DFT results

crystal	symmetry	method	remark	ratio of bulk to shear moduli (K/G)	P-wave velocity V$_{P}$ [km s⁻¹]	transverse acoustic velocity [km s⁻¹]	Debye sound velocity v$_{D}$ [km s⁻¹]	θ$_{Debye}$ [K]	minimal lattice thermal conductivity (k$_{min}$) [W m⁻¹ K⁻¹]
BaMg5Al2	Immm	r2SCAN meta-GGA	metallic, and in good metals electrons carry most of the heat	1.45	5.38	3.22	3.57	357	0.74
Ca$_{2}$Sb$_{4}$Sc$_{3}$	P2$_{1}$/c	r2SCAN+rVV10	metallic, and in good metals electrons carry most of the heat	1.61	4.71	2.75	3.05	307	0.65